Calculated properties

formula  space group  method  result
CoCu6Al  R-3m  r2SCAN meta-GGA  unit cell volume (hexagonal axes, Z = 3) 284.3 Å³
Cd2RhNpO8  Cmmm  r2SCAN meta-GGA  unit cell volume (Z = 2) 317.0 Å³
Ba2HfZrO6  P4/mmm  DFT (PBE)  unit cell volume 150.5 Å³; number of formula units Z 1
SrV2O5  Pmmn  r²SCAN+U+rVV10  unit cell volume 207.8 Å³; number of atoms in the cell 16
RbKAs  Pmma  r²SCAN+rVV10  unit cell volume 691.0 Å³; number of atoms in the cell 18
Mo2RuNi  Cmmm  revTPSS  unit cell volume (8 atoms) 109.8 Å³
Ir3Rh  C2/m  DFT (PBE)  unit cell volume 115.0 Å³; number of formula units Z 2
Lu2RuSn2  C2/m  r2SCAN meta-GGA  unit cell volume 459.2 Å³; number of formula units Z 4
TiNb2S6  Cm  optB86b-vdW  unit cell volume 347.4 Å³; number of atoms in the cell 18; volume per atom 19.30 Å³
KZn4(BO3)3  P2/c  MS2  unit cell volume 430.1 Å³; number of formula units Z 2
potassium tetrafluoroaurate (KAuF4)  I4/mcm  HSE06 hybrid DFT  unit cell volume 430.3 Å³; number of atoms in the cell 24
Hf4TaC4N  C2/m  r2SCAN meta-GGA  unit cell volume (20 atoms) 240.0 Å³